First-principles data

DFT-r2SCAN gives BaSrGa3 (Cmcm) a per-atom electron population of the occupied Ba(5p) states of 5.9, a mean energy of the filled barium 5p states measured from the Fermi level of -14.04 eV, a per-atom electron population of the occupied Ga(4s) states of 1.2, a mean energy of the filled gallium 4s states measured from the Fermi level of -6.15 eV, a per-atom electron population of the occupied Ga(4p) states of 2.7 and a mean energy of the filled gallium 4p states measured from the Fermi level of -1.90 eV.
DFT-r2SCAN predicts that Ba6Bi3P (P21/c) has a r2SCAN band gap without spin-orbit coupling of 0.86 eV.
DFT-r2SCAN predicts that Cu3Zn2Al2 (R-3m) has an elastic constant C11 of 202 GPa, an elastic constant C12 of 96.3 GPa, an elastic constant C13 of 62.3 GPa, an elastic constant C33 of 223 GPa, an elastic constant C44 of 47.0 GPa and an elastic constant C14 of -31.4 GPa.
DFT-r2SCAN gives ZrPdAu (Pnma) a bulk modulus of 165 GPa.
DFT-PBEsol predicts that Sn substituting for Al (6-fold site) in Sc3Cu2Al7 (C2/m) (1 in 21) has a DOS near EF (about ±0.4 eV) of 0.401 states/eV per atom.
r2SCAN+rVV10 predicts that In2ZrI6 (R-3) has a formation energy from the elements of -0.8 eV atom⁻¹.
r2SCAN+rVV10 predicts that C9H5ClN2O2 (P-1) has a splitting of the top two valence bands of 0.07 eV.
DFT-r2SCAN gives PbReO4Cl (Pmn21) a static relative permittivity of 22.
DFT-r2SCAN predicts that VMnPtGa (F-43m) has a μ0M of 0.24 T and an electron spin polarisation at εF of 55 %.
HISS gives AgGaCl3Br (P1) (uniaxially strained by +1% along [100]) a lowest ω_opt(Γ) (< 0 if imaginary) of 23.83 1/cm.
PET-MAD-S 1.6 (machine-learned potential) predicts that CaCdPH(11-20) surface (P63mc) (d_slab = 4.2 Å) has a surface energy σ of 0.7 J/m².
r2SCAN+rVV10 predicts that CaC12 (P6/mmm) has an imaginary part of the dielectric constant due to interband transitions at 0.5 eV of 21, an imaginary part of the dielectric constant due to interband transitions at 0.75 eV of 6.6, an imaginary part of the dielectric constant due to interband transitions at 1 eV of 2.3, an imaginary part of the dielectric constant due to interband transitions at 1.25 eV of 0.97, an imaginary part of the dielectric constant due to interband transitions at 1.5 eV of 0.53 and an imaginary part of the dielectric constant due to interband transitions at 2 eV of 0.30.
DFT (LDA) gives a (11-20) film of GaAl3P3As (about 10 Å thick (on the ordered crystal's own axes), with N for the outermost As) an E_vac − E_CBM of 3.9 eV.
DFT-PBEsol predicts that CsKSe (P4/nmm) (using the CsTlSe cell parameters) has an average electron effective mass of 0.27 m_e.
PET-OMat-S (machine-learned potential) gives InAlSe2 (C2/c) (remark: without LO-TO splitting) an ω_max(Γ) of 404 1/cm.
rMS-RPBEl predicts that VRuCoSi3 (R3m) has a DOS near EF (about ±0.4 eV) of 0.571 states/eV per atom.
r2SCAN with HSE06 band edges gives a substitutional Eu impurity at the Ca site in Ca2ZrTiSi2O10 (P-1) (remark: further charges may be stable) a N_unpaired (q = +1) of 6 and a N_unpaired (q = 0) of 7.
r2SCAN+rVV10 gives Ba2In (Pnma) (remark: the magnetic order is undecided) a maximum local magnetic moment of 0.09 Bohr magnetons, a μ0M of 0.03 T and an absolute DOS spin polarization at EF of 12 %.
DFT-r2SCAN gives Ca3Mn2Ni4As6 (I4/mmm) a bulk modulus of 64 GPa.
DFT-r2SCAN gives Rb2NbOF5 (I4mm) an E_hull of 30 meV atom⁻¹, an atomisation energy per atom of 4.91 eV atom⁻¹ and a mass density of 3.69 g/cm³.
DFT-r2SCAN gives La3CrRu9Rh2As36 (P-3) (remark: the magnetic order is undecided) a maximum local magnetic moment of 2.59 Bohr magnetons, a μ0M of 0.04 T, an absolute DOS spin polarization at EF of 71 % and an energetic preference for ferromagnetism over the lowest-lying alternative ordering of 2 meV per magnetic atom.
r2SCAN+rVV10 predicts that I4Cl (P1) has a per-atom electron population of the occupied I(5p) states of 4.9, an occupied I 5p band center relative to the valence band maximum of -2.18 eV, a per-atom electron population of the occupied Cl(3p) states of 5.4 and an occupied Cl 3p band center relative to the valence band maximum of -2.36 eV.
r2SCAN shifted to the HSE06 gap gives La2NiGaSe5 (Cmc21) a refractive index na at 589 nm of 3.17, a refractive index for 589 nm light polarised parallel to the b-axis of 3.13 and a refractive index for 589 nm light polarised parallel to the c-axis of 3.32.
r2SCAN+rVV10 gives C13H19NO2 (P-1) an E_hull of 109 meV atom⁻¹, an atomisation energy per atom of 4.66 eV atom⁻¹ and a mass density of 1.32 g/cm³.
DFT-r2SCAN gives MoCo3Si4 (R3) a lowest ω_opt(Γ) (< 0 if imaginary) of 147.6 1/cm.
r2SCAN+rVV10 predicts that Sr2AlTe4 (P21/m) has a computed band gap in the presence of spin-orbit coupling of 0.00 eV.
DFT-r2SCAN predicts that BaNi2S3 (P41212) has an average electron effective mass of 1.30 m_e.
r2SCAN + spin-orbit coupling predicts that SrGa2O4 (P21) has a valence-band spin splitting of 0.00 meV and a conduction-electron spin splitting of 0.00 meV.
r2SCAN+rVV10 gives HgNpCl3 (P-1) a largest sphere-integrated spin magnetisation of 3.65 Bohr magnetons.
DFT-HSE06 predicts that Mg2HfGeO6 (R3) (uniaxially strained by +3.6% along [0001]) has an atomic volume of 11 Å^3/atom.
r2SCAN + spin-orbit coupling gives electrons as charge carriers in CaThBr6 (Pmma) (remark: The electrons are so heavy that they may hop rather than move in bands, which the calculation assumes) a thermoelectric power at 600 K and a carrier density of 1e+18 cm⁻³ of -784 μV/K, a thermoelectric power at 600 K and a carrier density of 1e+19 cm⁻³ of -585 μV/K, a thermoelectric power at 600 K and a carrier density of 1e+20 cm⁻³ of -386 μV/K and a thermoelectric power at 600 K and a carrier density of 1e+21 cm⁻³ of -182 μV/K.
r2SCAN+rVV10 gives Cs2HfCl5F (I4mm) a splitting of the top two valence bands of 0.02 eV.